DFT results

hybrid DFT (HSE06) predicts that a LaIr3Si7(11-23) slab (space group R-3c, no. 167) (terminated by Si over La, from the bulk band edges) has a conduction band minimum below the vacuum level of 2.8 eV.
DFT (r2SCAN) gives Sr4Pd5Zn3 (space group P-6m2, no. 187) a second-order elastic constant C11 of 106 GPa, a second-order elastic constant C12 of 65.5 GPa, a second-order elastic constant C13 of 37.0 GPa, a second-order elastic constant C33 of 58.6 GPa and a second-order elastic constant C44 of 24.6 GPa.